Computed values

formula, symmetry, theory, remark, top zone-centre optical mode [cm⁻¹]
Fe2Sb3, R-3c, rVV10, doubtful; without LO-TO splitting, 247
Sr10O(PO4)6, "P3, #143", r2SCAN meta-GGA, has imaginary modes; without LO-TO splitting, 1108
Mg2NiCu3, "R-3m, #166", SevenNet-0 (machine-learned potential), without LO-TO splitting, 294
BaGaH5, "F-43m, #216", HSE06 hybrid DFT, without LO-TO splitting, 1841